r2SCAN run on LaRhSi [P213], (201) surface finished: E_vac − EF = 3.64 eV
HSE06 run on cubic SnBa₂ [Fm3̄m] finished: calculated direct band gap = 0.53 eV
r2SCAN run on hexagonal In₃Sr [P6₃/mmc] finished: heat of formation = -0.43 eV per atom
PBEsol run on α-Zr finished: Debye temperature (elastic) = 257.4 K [lab value: Debye temperature = 290 K (hexagonal)]
PBE run on monoclinic Ga₂IrRuY₂ [P2₁/m] finished: heat of formation = -0.70 eV per atom
MACE-MPA-0 (machine-learned potential) run on delafossite RhCuO₂ [R3̄m] finished: minimum optical phonon frequency ω_min at the Γ point (imaginary modes negative) = 119.4 cm⁻¹
r2SCAN+rVV10 run on CsBrCl3 [I4/mmm] finished: net spin moment = 0.00 μB per atom
r2SCAN+rVV10 run on rhombohedral Ca₅Sb₂Te₃Cl₁₀ [R3̄m] finished: V/N = 28.9 A^3/atom
PBEsol run on rhombohedral YNaS₂ [R3̄m], P = 0.5 GPa finished: Hill shear modulus = 32.92 GPa, E_Hill = 81.31 GPa, elastic modulus C11 = 114.6 GPa, elastic modulus C12 = 30.72 GPa, elastic modulus C13 = 27.56 GPa
PBEsol run on trigonal Ga₃Pt₂ [P3̄m1] finished: heat of formation = -0.61 eV per atom
a learned potential, at 300 K with vibrations, on a structure that the potential relaxed and DFT didn't run on Na3GdMn2O6 [P-1] finished: MLIP atomic volume at 300 K with phonon contributions = 12.17 A^3/atom
r2SCAN run on orthorhombic RhPS [Pca2₁] finished: heat of formation = -0.87 eV per atom
r2SCAN+U run on triclinic ordered ZrMoI₂.₅Cl₄.₅ [P1] finished: maximum local magnetic moment = 2.16 μB, μ_0M_s = 0.00 T, E(lowest non-FM order) − E(FM) = -109 meV per magnetic atom
r2SCAN, from the optical spectrum run on hexagonal RhNa₃Si [P6̄m2] finished: free-carrier plasma energy = 5.15 eV
PBE run on monoclinic NbYCa₂O₆ [P2₁/c] finished: V/N = 13.3 A^3/atom
r2SCAN run on CaScFeGa6 [F-43m] finished: maximum local magnetic moment = 2.34 μB, μ_0M_s = 0.16 T, magnitude of the spin polarization at the Fermi level = 18 %, E(lowest non-FM order) − E(FM) = 96 meV per magnetic atom